We ran SCAN0 on NaCeS2 (R-3m) and found that its unit cell volume (hexagonal axes, 12 atoms) is 294.8 Å³. We ran DFT-PBEsol on rhombohedral Mn₅S₂Te₃ (R3m, rhombohedral) (remark: not the ground state) and found that its cell volume V (hexagonal axes) is 759.3 Å³, its number of formula units Z is 3 and its volume per atom is 25.31 Å³.